Calculated properties

the RPA on formation and cohesion (on r²SCAN's orbitals) gives Y3Ir7B2 (R-3m, No. 166) a cohesive energy in the random-phase approximation of 6.98 eV atom⁻¹ and a compound formation energy from RPA total energies of -0.755 eV atom⁻¹.
the RPA on formation and cohesion (on r²SCAN's orbitals) gives ClF5 (Cmc2_1, No. 36) a cohesive energy in the random-phase approximation of 1.19 eV atom⁻¹ and a compound formation energy from RPA total energies of -0.39 eV atom⁻¹.